{"formula": "Sc-Ta-Fe compound ScTa4Fe5", "sg": "P4/mmm, tetragonal", "case": "(110) surface plane, slab thickness = 4.3 Å", "xc": "HISS", "DOS within ~0.2 eV of E_F [states/eV per atom]": 0.297, "spin polarization near the Fermi level [%]": -8.58, "highest spin magnetic moment among all atomic sites [μB]": 2.602}
{"formula": "Pt-Ag-Au compound Pt2AgAu5", "sg": "I4/mmm, tetragonal", "case": "uniaxial strain ε = -1% along [110]", "xc": "TM", "DOS within ~0.2 eV of E_F [states/eV per atom]": 0.413, "E(ε) − E(0) [meV/atom]": 0.246, "σ_uniaxial (tensile > 0) [GPa]": -0.464}